| crystal | symmetry | method | remark | result |
|---|---|---|---|---|
| Pb5Hg2Se2Te5 | R3m | MACE-MPA-0 (machine-learned potential) | - | cell volume (hexagonal axes) 1360 Å³; number of atoms in the cell 42 |
| Mg8Zn9Al3 | Im-3 | r²SCAN | - | cell volume V (Z = 8) 2726 Å³ |
| K2Sn2O5 | C2/m | TPSS | - | volume of the conventional unit cell 334.1 Å³; number of atoms in the cell 18 |
| MgZnGe2O6 | R3 | MACE-MPA-0 (machine-learned potential) | - | unit cell volume (hexagonal axes) 306.2 Å³; number of formula units Z 3 |
| α-GeS | - | rev-vdW-DF2 | - | unit cell volume (8 atoms) 167.3 Å³ |
| LaYIr2B2N2 | P4mm | revTPSS | - | volume of the unit cell (8 atoms) 107.8 Å³ |
| Mo3ReS8 | P-6m2 | GFN1-xTB (tight binding) | doubtful: it relaxed to a cell whose proportions differ from the given one's by over 8% | volume of the conventional unit cell 213.0 Å³; number of formula units Z 1 |
| MgTi2NbN5 | Cm | r²SCAN | - | conventional cell volume 204.8 Å³; number of formula units Z 2 |
| TlGaO3 | Pna21 | HSE | - | unit cell volume 528.4 Å³; number of atoms in the cell 40 |
| Ti4MnPd15 | P4/mmm | r²SCAN | - | volume of the unit cell 296.0 Å³; number of atoms in the cell 20; volume per atom 14.80 Å³ |
| V6SnSb | Pm-3 | SOGGA11 | - | volume of the conventional unit cell 127.2 Å³; number of formula units Z 1 |
| Pd2CuAl | P4/mmm | r²SCAN+rVV10 | - | volume of the unit cell 53.74 Å³; number of formula units Z 1 |
| SrMgZn2Al2 | P-3m1 | MACE-MPA-0 (machine-learned potential) | - | volume of the conventional unit cell (6 atoms) 129.9 Å³ |
| LuSc2Pt4In | P4/mmm | r²SCAN | - | unit cell volume (Z = 1) 145.4 Å³ |
| Rb2NaLaF6 | I4/m | GGA-PBEsol | - | unit cell volume 371.9 Å³; number of formula units Z 2; volume per atom 18.60 Å³ |
| C14 ZrOs2 | - | GGA-PBEsol | - | volume of the conventional unit cell 197.8 Å³; number of atoms in the cell 12 |
| BaGd2Te3 | C2/m | HSE | - | cell volume V (Z = 2) 403.8 Å³; volume per atom 33.65 Å³ |
| NbS2IBr | P-1 | rev-vdW-DF2 | - | cell volume V 265.6 Å³; number of atoms in the cell 10 |
| La3TlAs | Cmcm | r²SCAN | - | unit cell volume 687.0 Å³; number of formula units Z 4 |
| InGaAlAs3 | Imm2 | GGA-PBEsol | - | cell volume (12 atoms) 295.0 Å³ |
| hcp Ni | P63/mmc | WC | - | unit cell volume (2 atoms) 21.05 Å³ |
| Pd7Al3 | C2/m | r²SCAN | - | unit cell volume 288.5 Å³; number of atoms in the cell 20 |
| Cr3TaSe8 | P63/mmc | r²SCAN | - | volume of the unit cell (Z = 2) 533.0 Å³ |
| ScBO3 | Pmmn | MACE-MPA-0 (machine-learned potential) | - | unit cell volume (10 atoms) 108.0 Å³ |
| ordered Sn0.75Ge0.25Se2 | P2/m | rVV10 | - | unit-cell volume 312.9 Å³; number of atoms in the cell 12; volume per atom 26.08 Å³ |
| Mo2InC | R3m | r²SCAN | - | volume of the conventional unit cell (hexagonal axes) 174.5 Å³; number of atoms in the cell 12 |
| PtCu4 | Immm | MACE-MPA-0 (machine-learned potential) | - | unit cell volume (Z = 2) 128.2 Å³ |
| CdZn3O4 | Cm | MACE-MPA-0 (machine-learned potential) | - | unit cell volume 215.3 Å³; number of formula units Z 2 |
| NbFe4Ru2Al5 | P2/m | r²SCAN | - | unit-cell volume 158.9 Å³; number of atoms in the cell 12; volume per atom 13.24 Å³ |
| GdOAt | P4/nmm | r²SCAN+rVV10 | - | cell volume V (Z = 2) 152.0 Å³; volume per atom 25.34 Å³ |
| AuCu2InSn4 | P-3m1 | r²SCAN | - | unit cell volume 176.3 Å³; number of formula units Z 1; volume per atom 22.04 Å³ |
| CaCdO2 | P4/mmm | SevenNet-l3i5 (machine-learned potential) | - | unit-cell volume (Z = 1) 55.48 Å³ |